Computed values

Within HISS, ZnTl2SnAs4 (I-42m) is found to have a mean atomic volume of 27.2 Å³ per atom.

Zn4InP5 (Pnma) was studied in r2SCAN+rVV10, where its mean atomic volume equals 19.7 Å³ per atom.

ScPt2Zn3 (P6/mmm) was studied in r²SCAN, where its mean atomic volume equals 16.1 Å³ per atom.

chalcopyrite BeCN2 was studied in r2SCAN+rVV10, where its mean atomic volume equals 6.1 Å³ per atom.